Simulation summary

r2SCAN gives the (1 0 0) facet of VNi4P16 in #15 (2 P termination above P and, on the other side, P termination above P and 2 Ni) an average surface energy of the two slab faces of 0.91 J m-2 and a mean tensile surface stress averaged over in-plane directions of 2.2 N/m.
r2SCAN gives the (1 0 1) facet of WBe12 in #139 (Be termination above 4 Be and, on the other side, Be termination above WBe4) an average surface energy of the two slab faces of 2.36 J m-2 and a mean tensile surface stress averaged over in-plane directions of 1.9 N/m.
r2SCAN predicts that the (10-11) facet of Cu3NbSeS3 in #160 (a half layer of Cu termination above 2 S and, on the other side, a half layer of Cu termination above Se) has an average surface energy of the two slab faces of 0.49 J m-2, a depth of empty surface states below the conduction band minimum of 0.21 eV and a mean tensile surface stress averaged over in-plane directions of -0.1 N/m.
r2SCAN gives the (100) surface of Ag2NiRhO4 in P2/m (ending in O over AgRh and, on the other side, ending in O over AgNi) an average surface energy of the two slab faces of 0.99 J m-2 and a mean tensile surface stress averaged over in-plane directions of 0.7 N/m.